Simulation summary

When purple plague (AuAl2) (Fm-3m) (at 7.5 GPa) is calculated with DFT (r2SCAN), the resistivity at 300 K is 5.4 μΩ cm. Measurements on AuAl2 (face-centred cubic, Fm-3m) at ambient pressure find a resistivity of 7.9 μΩ cm.
We ran DFT (r2SCAN) on tetragonal ScMgRh4Tl2 (P4/mmm) and found that its resistivity at 300 K is 9.5 μΩ cm.
When L12 TiPd3 (on the lattice of TiZn3) is calculated with DFT (PBEsol), the resistivity at 300 K is 11.3 μΩ cm.
We ran DFT (PBEsol) on hexagonal Sr2Cu2Cl (P-6m2) and found that its resistivity at 300 K is 17.4 μΩ cm.